DFT results

compound & space group & system & method & remark & result \\
\hline
CaNi2P2 & I4/mmm & - & r2SCAN meta-GGA & metallic, and in good metals electrons carry most of the heat & electronic thermal conductivity by Wiedemann Franz at 300 K 52 W/(m K); bulk over shear modulus 1.54; longitudinal sound speed 6.73 km/s; transverse sound speed 3.97 km/s; mean sound speed 4.40 km/s; Debye temperature 543 K; minimum lattice thermal conductivity 1.4 W/(m K) \\
Ba3Zn6Si4TeO20 & C2/m & (100) surface, ending in 2 O over O, from the bulk band edges & r2SCAN meta-GGA & - & surface ionization energy 7.34 eV \\
C15H15O2RuS & P-1 & - & r2SCAN+rVV10 & - & formation energy -0.14 eV/atom \\
TaBe8Sn3Si4As16 & I-4 & - & HSE06 hybrid DFT & - & computed band gap 0.87 eV \\
cubic CaSc2O4 & Fd-3m, cubic & V_Ca & r2SCAN with HSE06 band edges & - & unpaired electrons (charge +4) 0.00; unpaired electrons (charge +3) 1; unpaired electrons (charge +2) 0.00; unpaired electrons (charge -1) 1; unpaired electrons (charge -2) 0.00 \\
cubic Nb2CrMn & Fm-3m, cubic & - & DFT (PBEsol) & doubtful & mean Fermi velocity 3.982 10⁵ m/s \\
tetragonal BaCuTeF & P4/nmm, tetragonal & - & HSE06+SOC & - & undoped Seebeck coefficient (a, 900 K) -315 μV/K; undoped Seebeck coefficient (c, 900 K) -1073 μV/K \\
trigonal LaY2P3 & P-3m1, trigonal & - & r2SCAN meta-GGA & - & absorption of a small sphere in water (400 to 700 nm) 11 μm²/μm³; absorption of a small sphere in water (700 to 1350 nm) 4.4 μm²/μm³ \\